Crystal	Symmetry	Functional	Result
Fe₃Rh₄Sn	P4/mmm, tetragonal	r2SCAN	local magnetic moment on Rh 0.21 μ_B
CaRh₃O₄	Pm-3n, cubic	r2SCAN	local magnetic moment on Rh 0.22 μ_B; local magnetic moment on O 0.07 μ_B
SrLa3Sb3	P213	r²SCAN+rVV10	local magnetic moment on Sr 0.04 μ_B
CrAsSe₄	C2/m, monoclinic	r²SCAN+rVV10	local magnetic moment on Cr 2.66 μ_B
Co₅PdPt₂	I4/mmm, tetragonal	r2SCAN	local magnetic moment on Pd 0.36 μ_B; local magnetic moment on Pt 0.38 μ_B
NaUICl₄	C2/m, monoclinic	r²SCAN+U	local magnetic moment on U 1.87 μ_B
Ti₄Pt₂O	Fd-3m, cubic	r2SCAN	local magnetic moment on Pt 0.04 μ_B
KPuO2(NO3)3	C2/c	r2SCAN	local magnetic moment on Pu 1.62 μ_B
RhPd₃Pt₄	I4/mmm, tetragonal	r2SCAN	local magnetic moment on Rh 0.86 μ_B; local magnetic moment on Pt 0.30 μ_B
Rb₂UF₆	Cmcm, orthorhombic	r²SCAN+U	local magnetic moment on U 1.67 μ_B
Tl₂UBr₂Cl₄	C2/m, monoclinic	r²SCAN+U	local magnetic moment on U 1.86 μ_B
KCuNpCl₆	P-31c, trigonal	r²SCAN+U+rVV10	local magnetic moment on Np 2.88 μ_B